Computed values

| Formula | Symmetry | System | Functional | Result |
|---|---|---|---|---|
| InGa5P6 | Pm, monoclinic | neutral antisite gallium on the phosphorus sublattice (site 1 of 6), 24 atoms per supercell | DFT (r2SCAN) | mean outward shift of the defect site's first shell of neighbours 0.062 Å; largest shift of a host atom 0.116 Å |
| FeCo2Pt | I4/mmm | - | DFT (r2SCAN) | mean interband ε2 from 800 to 2500 nm 38 |